First-principles data

According to PBE, Cl7Mn2Rb3 (space group I4/mmm, No. 139) has an energy of formation of -1.59 eV per atom.